Simulation summary

orthorhombic SrYAuTe3 in #62 | r²SCAN+rVV10 | tellurium 5p band centre (filled states only, valence band top at zero): -2.60 eV